First-principles data

Q: What does r²SCAN give for YCoSi (space group Pnma)?
A: The mass that the first step takes up as Cu is 90.3 %.